Hf₂Te₃ [R3̄] by r2SCAN+rVV10 → net moment 0.00 μB per formula unit
La3AuSb2Te3 [Pmmn] by r2SCAN → net moment 0.00 μB/formula unit
LaPd₂Pt₂Cd₄ [I4/mmm] by PBEsol → total spin moment 0.00 μB/formula unit
Ni₂CrO₅ [I4₁/amd] by r2SCAN+U → total spin moment 0.00 μB/formula unit
La₆Ge₂RuS₁₄ [P3] by r2SCANh → net magnetic moment 0.00 μB per formula unit
LaMg6Zn2 [P4/mmm] by r2SCAN → total magnetic moment 0.00 μB per formula unit
EuMgBi₂ [Fmmm] by r2SCAN (remark: another spin order may be lower) → total magnetic moment 6.91 μB/formula unit
KMgBr₃ [P6₃/mmc] by r2SCAN+rVV10 → magnetic moment 0.00 μB per formula unit
Hg₃Cd₈OsSe₁₂ [P1] by r2SCAN+rVV10 → net moment per formula unit 0.00 μB
Sr₂HfRuO₆ [P2₁/c] by r2SCAN (remark: the magnetic order is undecided) → magnetic moment 2.0 μB/formula unit
MnGe₄Se₅ [I4] by N12 (remark: not the ground state) → magnetic moment 5.0 μB/formula unit
VTc₂Ge [Fm3̄m] by r2SCAN → total spin moment 0.00 μB/formula unit
CoCrBr₄ [P2₁2₁2] by r2SCAN+U+rVV10 → total magnetic moment 0.00 μB/formula unit
VNiGeSi [Pmn2₁] by PBE (remark: another spin order may be lower) → net moment 0.82 μB/formula unit
CuMn₃(PO₄)₄ [Pm] by r2SCAN+U → total spin moment per formula unit 10.00 μB
W₃ReS₈ [P6̄m2] by WC → total magnetic moment 0.00 μB/formula unit
CsU2Te6 [Immm] by PBE → magnetic moment 4.14 μB per formula unit
RaSr₂TeO₆ [R3] by r2SCAN → net magnetic moment 0.00 μB per formula unit
CaYAlGeO₆ [P2₁] by r2SCAN → magnetic moment per formula unit 0.00 μB
LiAgBi2Se4 [P-3m1] by r2SCAN+rVV10 → total spin moment per formula unit 0.00 μB
CoV₃Ge₂ [P3m1] by r2SCAN (remark: doubtful; another spin order may be lower) → magnetic moment 2.73 μB per formula unit
Mg₂Pt [Pnma] by r2SCAN → total magnetic moment per formula unit 0.00 μB
ScSbO3 [R-3] by r2SCAN+D4 → total spin moment 0.00 μB per formula unit
Nb₃Fe₈Ga [P3m1] by r2SCAN → total magnetic moment 16.24 μB per formula unit
FeCoNi₂ [Pmmm] by PBEsol (remark: another spin order may be lower) → total magnetic moment per formula unit 5.51 μB
Y₂CoCH₂ [Immm] by r2SCAN → net magnetic moment 0.00 μB/formula unit
ZnHfF6 [P312] by r2SCAN → net moment 0.00 μB/formula unit
CoPt₄Ni [P4/mmm] by r2SCAN → magnetic moment 4.35 μB/formula unit
Ta₂SiC₃ [R3m] by r2SCAN → total magnetic moment 0.00 μB/formula unit
FeCo₃Si₄ [R3] by LDA (remark: other calculations of this phase find no net moment) → magnetic moment 0.64 μB/formula unit
Ru₃Ge [C2/m] by LDA → magnetic moment 0.00 μB/formula unit
FeCo6Cu [R-3m] by r2SCAN → total magnetic moment 14.30 μB/formula unit